According to PET-MAD-S 1.6 (machine-learned potential), CdZn2S2Se [R3m] has a unit cell volume (hexagonal axes) of 403.3 Å³, a number of atoms in the cell of 18 and a volume per atom of 22.41 Å³.

At the PET-OMat-S (machine-learned potential) level, CaGeTe2 [R-3m] shows a unit cell volume (hexagonal axes) of 363.6 Å³, a number of atoms in the cell of 12 and a volume per atom of 30.30 Å³.

According to DFT (PBE), chalcopyrite AgGaS2 has a unit cell volume (Z = 4) of 357.4 Å³.

At the r2SCAN+rVV10 level, CsIn5(TeO3)4Br8 [P1] shows a unit cell volume of 669.6 Å³ and a number of formula units Z of 1.

At the DFT (PBEsol) level, Ti4CN3 [Cmmm] shows a unit cell volume (16 atoms) of 151.2 Å³.

According to DFT (r2SCAN), Rb2O [Pnma] has a unit cell volume of 286.6 Å³, a number of formula units Z of 4 and a volume per atom of 23.88 Å³.

At the DFT (r2SCAN) level, Y2Cu3Ga [Fmmm] shows a unit cell volume of 907.7 Å³ and a number of formula units Z of 8.

According to r2SCAN+rVV10, La6As3PSe2 [C2/m] has a unit cell volume of 688.1 Å³, a number of atoms in the cell of 24 and a volume per atom of 28.67 Å³.

At the r2SCAN+rVV10 level, AgBi2S3Cl [P2_1/m] shows a unit cell volume of 323.8 Å³ and a number of formula units Z of 2.

At the AM05 level, K2AgFeH6 [P4/mmm] shows a unit cell volume (Z = 1) of 118.0 Å³.

According to DFT (PBE), Gd2Mg3Au5 [R-3m] has a unit cell volume (hexagonal axes) of 629.4 Å³ and a number of formula units Z of 3.

At the vdW-DF3-opt1 level, Y2TaN3O [Immm] shows a unit cell volume of 188.6 Å³ and a number of atoms in the cell of 14.

At the hybrid DFT (HSE06) level, Mg4MnPd5 [P4/mmm] (remark: not the ground state) shows a unit cell volume of 157.8 Å³, a number of formula units Z of 1 and a volume per atom of 15.78 Å³.

At the DFT (PBEsol) level, HfPdNiAl [P-6m2] shows a unit cell volume (Z = 2) of 122.4 Å³.

According to DFT (PBEsol), ScAl2GaN4 [Cmmm] has a unit cell volume (16 atoms) of 150.1 Å³ and a volume per atom of 9.380 Å³.

According to hybrid DFT (HSE06), MgMnSe2 [P4/mmm] (remark: not the ground state) has a unit cell volume (Z = 3) of 246.1 Å³ and a volume per atom of 20.51 Å³.

At the r2SCAN+rVV10 level, Ca4PbTe5 [R-3m] shows a unit cell volume (hexagonal axes, Z = 3) of 975.3 Å³.

According to DFT (PBEsol), Mn5Ge [Cmmm] (remark: doubtful) has a unit cell volume (12 atoms) of 133.5 Å³.

According to MS0, Hg3Cu [Pm-3m] has a unit cell volume (Z = 1) of 76.35 Å³ and a volume per atom of 19.09 Å³.

At the PET-OMat-S (machine-learned potential) level, FeRh4AuGa2 [P4/mmm] (remark: doubtful: it relaxed to a cell whose proportions differ from the given one's by over 8%) shows a unit cell volume of 115.6 Å³ and a number of formula units Z of 1.

According to PET-OMAD-S (machine-learned potential), ordered Ga0.5In0.5N [Cm] has a unit cell volume (24 atoms) of 321.0 Å³.

At the DFT (r2SCAN) level, NaYbS2 [R-3m] shows a unit cell volume (hexagonal axes) of 263.9 Å³, a number of atoms in the cell of 12 and a volume per atom of 21.99 Å³.

At the DFT (PBE) level, Ba2BiNbO6 [P4/mmm] shows a unit cell volume (Z = 1) of 165.3 Å³.

At the DFT (LDA) level, Zn4HgO5 [I4/m] shows a unit cell volume of 204.6 Å³ and a number of formula units Z of 2.

According to DFT (PBE), Ge2Bi2Te5 [Cm] has a unit cell volume of 603.8 Å³ and a number of formula units Z of 2.

At the MACE-MPA-0 (machine-learned potential) level, Hg5Se4Te [I-4m2] shows a unit cell volume of 645.4 Å³ and a number of formula units Z of 2.

At the DFT (r2SCAN) level, MgYO4 [Cm] shows a unit cell volume of 141.4 Å³ and a number of atoms in the cell of 12.

According to MACE-MPA-0 (machine-learned potential), KLaZr2O6 [P4/mmm] has a unit cell volume of 145.5 Å³, a number of formula units Z of 1 and a volume per atom of 14.55 Å³.

According to MACE-MPA-0+D3(BJ) (machine-learned potential), Y3AlO6 [Cm] has a unit cell volume of 287.1 Å³ and a number of formula units Z of 2.

According to DFT (r2SCAN), CoNiPtSi3 [Pm] has a unit cell volume (Z = 2) of 147.6 Å³.

According to DFT (PBEsol), Ni4AuCuSn2 [Amm2] has a unit cell volume (Z = 2) of 217.7 Å³ and a volume per atom of 13.61 Å³.

At the PET-OMat-S (machine-learned potential) level, LaMg2 [P6_3/mmc] shows a unit cell volume of 338.0 Å³, a number of atoms in the cell of 12 and a volume per atom of 28.17 Å³.